DFT results

Fe5Ni6Ge (C2/m); PBEsol; unit cell volume: 261.4 Å³; number of formula units Z: 2
Tl2ZrCl4Br2 (C2/m); r2SCAN; unit cell volume (Z = 2): 547.6 Å³; volume per atom: 30.42 Å³
BaCaGe₃ (No. 63); r2SCAN; unit cell volume: 546.4 Å³; number of atoms in the cell: 20
rhodium silicide (RhSi) (No. 123); r2SCAN; unit cell volume: 25.66 Å³; number of atoms in the cell: 2; volume per atom: 12.83 Å³
Ba₂PtH₆ (No. 64); r2SCAN; unit cell volume (Z = 4): 520.6 Å³; volume per atom: 14.46 Å³
CdHgSeTe (P3m1); Stillinger-Weber (force field); unit cell volume: 123.6 Å³; number of formula units Z: 1; volume per atom: 30.89 Å³
ScAl₂Si (No. 119); r2SCAN; unit cell volume: 131.0 Å³; number of formula units Z: 2; volume per atom: 16.38 Å³
NaCd₂GaO₄ (No. 121); MACE-MPA-0 (machine-learned potential); unit cell volume: 244.4 Å³; number of atoms in the cell: 16
Sc3RuGa2Zn3 (P-62m); HSE06; unit cell volume: 158.7 Å³; number of atoms in the cell: 9
TeSe₂ (No. 5); r2SCAN; unit cell volume (6 atoms): 185.8 Å³; volume per atom: 30.97 Å³
Nb2ZrSiO8 (Pmm2); PET-OMat-S (machine-learned potential); unit cell volume (12 atoms): 130.7 Å³
Mn₉Pd₁₀Ge₈ (No. 8); r2SCAN; unit cell volume (54 atoms): 814.3 Å³
SrCaPt₂Zn (No. 44); MS-PBEl; unit cell volume (Z = 2): 224.7 Å³; volume per atom: 22.47 Å³
NiAs-type vanadium phosphide; PBEsol; unit cell volume: 51.48 Å³; number of formula units Z: 2; volume per atom: 12.87 Å³
ordered SnZn₂Se₀.₅Te₂.₅ (No. 156); PBEsol; unit cell volume: 293.7 Å³; number of atoms in the cell: 12
BiTiS2 (P2/c); r2SCAN; unit cell volume (Z = 2): 176.2 Å³
δ-gallium selenide (No. 186); r2SCAN+D3(BJ)-ATM; unit cell volume (16 atoms): 396.1 Å³
Bi₄Si₃O₁₁(O₂) (No. 5); HSE06; unit cell volume: 1165 Å³; number of atoms in the cell: 80
BaY (No. 194); PET-MAD-S 1.6 (machine-learned potential); unit cell volume: 164.8 Å³; number of atoms in the cell: 4; volume per atom: 41.21 Å³
Cd₂Zn₂S₃Se (No. 160); r2SCAN; unit cell volume (hexagonal axes): 557.7 Å³; number of formula units Z: 3
TiIrO₃ (No. 161); LDA; unit cell volume (hexagonal axes, Z = 6): 308.6 Å³
B₂Al₄N₃Sb₃ (No. 156); r2SCAN+rVV10; unit cell volume: 191.6 Å³; number of formula units Z: 1; volume per atom: 15.97 Å³
AgBiF4 (I41/amd); r2SCAN+SOC; unit cell volume: 363.3 Å³; number of formula units Z: 4; volume per atom: 15.14 Å³
CuNbO₃F (No. 2); r2SCAN; unit cell volume: 149.9 Å³; number of formula units Z: 2; volume per atom: 12.49 Å³
HfZrTiSSe₅ (No. 1); rVV10; unit cell volume: 219.5 Å³; number of formula units Z: 1; volume per atom: 24.39 Å³
Fe₈Pt (No. 139); r2SCAN; unit cell volume (Z = 2): 220.3 Å³
KSbF₄ (No. 5); r2SCAN; unit cell volume: 212.5 Å³; number of atoms in the cell: 12
Cu₄Si₅S₈ (No. 119); HSE06; unit cell volume (Z = 2): 848.0 Å³
HfTa₂C₃ (No. 164); rev-vdW-DF2; unit cell volume (12 atoms): 137.3 Å³
ZrAu₅Sb (No. 123); mBEEF; unit cell volume: 138.7 Å³; number of formula units Z: 1
BaIn₄Sn₂ (No. 136); r2SCAN; unit cell volume (14 atoms): 424.3 Å³; volume per atom: 30.31 Å³
HfV2 (I4/mmm); PBEsol; unit cell volume: 94.75 Å³; number of atoms in the cell: 6